Simulation summary

| crystal | theory | cell volume (24 atoms) [Å³] |
|---|---|---|
| alpha-MnSO4 | MACE-MPA-0 (machine-learned potential) | 310.1 |